AlCd2AgTe4 (I-42m); hybrid DFT (HSE06); κ_lat (a axis, 300 K, HSE06 BTE): 2.62 W/m·K; κph,b (300 K, HSE06 BTE): 2.62 W/m·K; HSE06 lattice thermal conductivity κ_lat in the c direction at room temperature from the phonon Boltzmann equation: 2.56 W/m·K; MFP below which phonons contribute 50% of κ_lat at room temperature (HSE06, BTE): 106.5 nm; κL,avg (300 K, isotopically pure, BTE, HSE06): 2.62 W/m·K; fraction of the scattering of heat-carrying phonons arising from four-phonon (4ph) processes in an HSE06 Boltzmann transport calculation at room temperature: 21.8 %
BaGd2O4 (Pnma); hybrid DFT (HSE06) (remark: without scattering by spins); κ_lat (a axis, 300 K, HSE06 BTE): 2.96 W/m·K; κph,b (300 K, HSE06 BTE): 6.48 W/m·K; HSE06 lattice thermal conductivity κ_lat in the c direction at room temperature from the phonon Boltzmann equation: 2.56 W/m·K; κL,avg (300 K, isotopically pure, BTE, HSE06): 4.03 W/m·K; lattice thermal conductivity along the most conductive direction at room temperature from the Boltzmann transport equation with HSE06: 6.48 W/m·K
ordered In0.5Al0.5As (R3m); hybrid DFT (HSE06); κ_lat (a axis, 300 K, HSE06 BTE): 28.73 W/m·K; κph,b (300 K, HSE06 BTE): 28.73 W/m·K; HSE06 lattice thermal conductivity κ_lat in the c direction at room temperature from the phonon Boltzmann equation: 21.78 W/m·K; MFP below which phonons contribute 50% of κ_lat at room temperature (HSE06, BTE): 180.5 nm; κL,avg (300 K, isotopically pure, BTE, HSE06): 26.46 W/m·K; fraction of the scattering of heat-carrying phonons arising from four-phonon (4ph) processes in an HSE06 Boltzmann transport calculation at room temperature: 11.8 %
Sn2ZnBeAs4 (I-42m); hybrid DFT (HSE06); κ_lat (a axis, 300 K, HSE06 BTE): 22.42 W/m·K; κph,b (300 K, HSE06 BTE): 22.42 W/m·K; HSE06 lattice thermal conductivity κ_lat in the c direction at room temperature from the phonon Boltzmann equation: 18.18 W/m·K; MFP below which phonons contribute 50% of κ_lat at room temperature (HSE06, BTE): 212.2 nm; κL,avg (300 K, isotopically pure, BTE, HSE06): 22.15 W/m·K; fraction of the scattering of heat-carrying phonons arising from four-phonon (4ph) processes in an HSE06 Boltzmann transport calculation at room temperature: 10.0 %
NiZn2SeO6 (C2/c); hybrid DFT (HSE06) (remark: without scattering by spins); κ_lat (a axis, 300 K, HSE06 BTE): 10.34 W/m·K; κph,b (300 K, HSE06 BTE): 13.46 W/m·K; HSE06 lattice thermal conductivity κ_lat in the c direction at room temperature from the phonon Boltzmann equation: 14.43 W/m·K; κL,avg (300 K, isotopically pure, BTE, HSE06): 12.95 W/m·K; lattice thermal conductivity along the most conductive direction at room temperature from the Boltzmann transport equation with HSE06: 14.45 W/m·K